Computed values

Q: What does r2SCAN with HSE06 band edges give for Mg_i in Mg3MoN4 (Pmn21) (in equilibrium with the phases into which the crystal would decompose) (remark: further charges may be stable)?
A: The formation energy with Fermi level at valence band top (charge +2) is -2.29 eV, the formation energy with Fermi level at valence band top (charge +1) is 0.77 eV and the formation energy with Fermi level at valence band top (charge 0) is 4.65 eV.